At the revPBE level, wurtzite copper hydride shows a formation energy of 0.19 eV/atom. In experiments on it, the formation enthalpy is 5.1 kcal/mol (298 K). According to DFT (r2SCAN), the (11-20) surface of CsScGeBr6 in P312 (14.0 Å film) has a mean distance to the nearest neighbour of 2.702 Å, a distance between the film's outermost nuclei of 13.01 Å and a shortest distance between two atoms of 2.430 Å. According to PBEsol+SOC, AgTmS2 in R-3m has a net magnetic moment of 0.40 μB/atom. According to r2SCAN+D3(BJ)-ATM, ScNbO4 in F-43m has a volume of 28.3 Å³/atom. According to DFT (r2SCAN), Ca2Ag2Ge in C2/c has an interband ε2 (3 eV) of 7.9 and an interband ε2 (5 eV) of 4.5. At the DFT (r2SCAN) level, SrCaGe in Pnma shows a bulk over shear modulus of 1.48, a longitudinal sound speed of 4.35 km/s, a transverse sound speed of 2.59 km/s, a mean sound speed of 2.87 km/s, a Debye temperature of 273 K and a minimum lattice thermal conductivity of 0.54 W/(m K). At the DFT (r2SCAN) level, CaSc2O4 in Pnma (at 300 K) shows a cubic forces at classical thermal displacements percent of harmonic of 13, a four phonon percent of heat carrying phonons scattering of 9 and a tunnelling percent of conductivity of 10. At the PBEsol+DMFT level, a neutral B interstitial in Ta4VN5 in P-6m2 (40-atom simulation cell) shows a largest lasting moment of a d shell in the paramagnet of 0.309 μB and a largest instantaneous moment of a d shell of 1.740 μB. According to DFT (r2SCAN), Hg2Zn2OF6 in Fd-3m has a formation energy of -1.97 eV/atom. According to DFT-LDA, Ga3B3As4Sb2 in P3m1 has a theoretical band gap of 0.00 eV. At the r2SCAN+rVV10 with HSE06 band edges level, H vacancy in C6H3N2SBr in P-1 (site 2i at 0.16 0.39 0.13) (remark: further charges may be stable) shows a zero phonon line (hole capture at charge -1) of 3.01 eV, a relaxation energy (hole capture at charge -1) of 0.94 eV, a mean phonon energy (hole capture at charge -1) of 44 meV, a classical barrier to nonradiative capture (hole capture at charge -1) of 1.15 eV, an emission peak if radiative (hole capture at charge -1) of 2.08 eV and an emission width at 300 K (hole capture at charge -1) of 0.58 eV. According to DFT (PBEsol), HfHgTe2 in R-3m (remark: without LO-TO splitting) has a highest zone-center phonon frequency of 183 cm-1. At the DFT (r2SCAN) level, SrMg(CO3)2 in R-3 shows an isochoric specific heat at 298 K of 0.673 J/(g K). According to r2SCAN with HSE06 band edges, Li on Sr's site in SrCaSi in Pnma (in the growth that favours it most) has a formation energy with Fermi level in mid gap of 0.92 eV. According to hybrid DFT (HSE06), Pb2MgReO6 in Fm-3m has a theoretical band gap of 0.00 eV. According to r2SCAN+rVV10 with HSE06 band edges, substitutional Li on the Mg site in Ag2MgSiTe4 in I-42m (at the chemical potential limit most favorable to the defect) has a formation energy with Fermi level in mid gap of -0.10 eV. At the r2SCAN with spin–orbit coupling level, InCrF6 in C2/m shows a magnetic anisotropy constant of 0.10 MJ/m³, a magnetic anisotropy energy of 0.063 meV per magnetic atom, a magnetic anisotropy field of 0.72 T, a magnetic hardness parameter of 1.02, a bound on the energy product of 24 kJ/m³ and a spin magnetisation of 0.35 T. At the DFT-LDA level, KAsSeTe in R3m shows a theoretical band gap of 0.90 eV. According to r2SCAN+rVV10 with HSE06 band edges, Fm-3m KCl(100) on Pn-3m Cu2O(111), fit 2 has a valence offset (film less substrate) of -3.61 eV and a conduction offset (film less substrate) of 1.03 eV. At the a thermal average over PBEsol's bands (fitted to HSE06's) level, Cu2GaAlO4 in P-3m1 shows a holes' conductivity mass on HSE06's bands of 2.365 mₑ. According to r2SCAN+rVV10, FrRb2Au3Sb2 in R-3m has a rms displacement at 298 K (Fr, c) of 0.191 Å, a rms displacement at 298 K (Fr, perpendicular to c) of 0.162 Å, a rms displacement at 298 K (Rb, c) of 0.146 Å, a rms displacement at 298 K (Rb, perpendicular to c) of 0.166 Å, a rms displacement at 298 K (Au, c) of 0.167 Å and a rms displacement at 298 K (Au, perpendicular to c) of 0.192 Å. At the r2SCAN+rVV10 level, a Ba2OTe(001)/Sc2S3(001) junction shows a work of separation of 0.73 J/m², a shortest distance across of 3.05 Å and an interface dipole of -1.06 eV. At the hybrid DFT (HSE06) level, sphalerite-type cadmium telluride shows a theoretical least direct gap of 1.56 eV and a theoretical band gap with spin-orbit coupling of 1.26 eV. When it is measured, the band gap is 1.44 eV (β, 300 K) and the band gap is 1.5 eV (sphalerite, at Γ). At the r2SCAN+U level, mullite-type YbMn2O5 shows an electrons per atom (filled shells, Yb 5d) of 1.1, a band centre from the Fermi level (filled shells, Yb 5d) of -4.07 eV, an electrons per atom (filled shells, Yb 4f) of 13.2, a band centre from the Fermi level (filled shells, Yb 4f) of -2.07 eV, an electrons per atom (filled shells, Mn 3d) of 4.8 and a band centre from the Fermi level (filled shells, Mn 3d) of -4.12 eV. At the hybrid DFT (HSE06) level, Ba5Sr5Bi6 in Amm2 shows a theoretical band gap of 0.00 eV. At the DFT (r2SCAN) level, Lu2TeS in P6_3/mmc shows a formation energy of -1.75 eV/atom. At the hybrid DFT (HSE06) level, SrSn3Sb4 in Pnma shows a theoretical band gap of 0.00 eV. At the DFT (r2SCAN) level, Zr2PdGa3 in Cm shows an interband ε2 (3 eV) of 16 and an interband ε2 (5 eV) of 11. At the DFT (r2SCAN) level, Hf2Ti3N4 in P-3m1 shows a states at Fermi level with spin-orbit coupling of 0.38 per eV per atom and a cohesive energy with spin-orbit coupling of 6.75 eV/atom. At the r2SCAN+DMFT at 600 K with no U on the anions level, BaTcO3 in Pm-3m (double counting: following, bands: r2scan, kelvin: 600) shows a magnetic ions' share of the states at the poorer edge of the gap by DMFT, taken as 0 if there is no gap or a wide band sets it of 0.00 %. At the MACE-MPA-0 (machine-learned potential) level, In2CuGa3O6 in C2/m (-1.5% biaxial strain in the (001) plane) shows a volume of 12.4 Å³/atom. At the DFT (r2SCAN) level, Nb4ZnC2 in Cmcm shows an electrons per atom (filled shells, Nb 4d) of 4.2, a band centre from the Fermi level (filled shells, Nb 4d) of -2.94 eV, an electrons per atom (filled shells, Zn 3d) of 9.9, a band centre from the Fermi level (filled shells, Zn 3d) of -7.50 eV, an electrons per atom (filled shells, C 2p) of 3.2 and a band centre from the Fermi level (filled shells, C 2p) of -4.34 eV.